Pd6NiBi (space group P4/mmm) by PBEsol => conventional cell volume (Z = 1) 121.7 Å³
tetragonal TiNi₄ (space group I4/m, no. 87) by SevenNet-l3i5 (machine-learned potential) => cell volume 114.9 Å³, number of formula units Z 2, volume per atom 11.49 Å³
Al12O17 (space group P63/mmc) by r2SCAN => unit cell volume (58 atoms) 617.7 Å³
rhombohedral Al₃InS₆ (space group R3, no. 146) by r²SCAN+rVV10+SOC => cell volume (hexagonal axes, 30 atoms) 548.0 Å³
Rh4SnGe3 (space group Pm) by r2SCAN => unit-cell volume 128.6 Å³, number of formula units Z 1
tetragonal TaV₂In (space group P4₂/mmc, no. 131) by r2SCAN => cell volume V 137.8 Å³, number of formula units Z 2
trigonal Rb₂La(N₃)Te₂ (space group P-3m1, no. 164) by r²SCAN+rVV10 => volume of the unit cell 257.8 Å³, number of formula units Z 1
monoclinic La₂Se₃ (space group P2₁/m, no. 11) by HSE06 => volume of the unit cell (10 atoms) 304.2 Å³